MgCo2 (P63/mmc, hexagonal) by r2SCAN -> mean atomic volume 13.2 Å^3/atom
YCuSnS3 (Ama2, orthorhombic) by r2SCAN -> dimensionless Fröhlich coupling strength for electrons 1.61, e⁻ polaron binding energy 52 meV, m*_pol (electron) 1.3 m_0, hole Fröhlich coupling constant 1.54, hole polaron stabilization energy 49 meV, effective mass of the hole polaron 1.2 m_0